## ZrNCl/InSe van der Waals heterostructure
r²SCAN+rVV10 results
interfacial binding energy (Eb): 11.4 meV/Å²
interlayer distance: 3.39 Å
interlayer dipole step: -0.0785 eV

## InSe/WSi2N4 van der Waals heterostructure
r²SCAN+rVV10 results
interfacial binding energy (Eb): 15.62 meV/Å²
interlayer distance: 3.387 Å
interlayer dipole step: 0.133 eV

## Mo0.5W0.5S2/MoS2 van der Waals heterostructure
r²SCAN+rVV10 results
interfacial binding energy (Eb): 17.79 meV/Å²
interlayer distance: 3.40 Å
interlayer dipole step: -0.003 eV

## SrFI/TiNBr van der Waals heterostructure
r²SCAN+rVV10 results
interfacial binding energy (Eb): 9.19 meV/Å²
interlayer distance: 3.73 Å
interlayer dipole step: -0.00865 eV

## PtS2 on MoSeS
r²SCAN+rVV10 results
interfacial binding energy (Eb): 16.1 meV/Å²
interlayer distance: 3.35 Å
interlayer dipole step: -0.00516 eV

## PtTe2/HfS2 van der Waals heterostructure
r²SCAN+rVV10 results
remark: unreliable, as it has next to no gap
interfacial binding energy (Eb): 14.78 meV/Å²
interlayer distance: 3.484 Å
interlayer dipole step: -0.266 eV

## PbBi2Te4/BiTeBr van der Waals heterostructure
r²SCAN+rVV10 results
remark: unreliable, as it has next to no gap
interfacial binding energy (Eb): 11.11 meV/Å²
interlayer distance: 3.452 Å

## BiTeCl on MoS2
r²SCAN+rVV10 results
interfacial binding energy (Eb): 12.30 meV/Å²
interlayer distance: 3.306 Å
interlayer dipole step: -0.021 eV

## HfS2/ZnPS3 van der Waals heterostructure
r²SCAN+rVV10 results
interfacial binding energy (Eb): 13.9 meV/Å²
interlayer distance: 3.39 Å
interlayer dipole step: 0.0560 eV

## PtTe2/GaGeTe van der Waals heterostructure
r²SCAN+rVV10 results
interfacial binding energy (Eb): 13.3 meV/Å²
interlayer distance: 3.85 Å
interlayer dipole step: 0.121 eV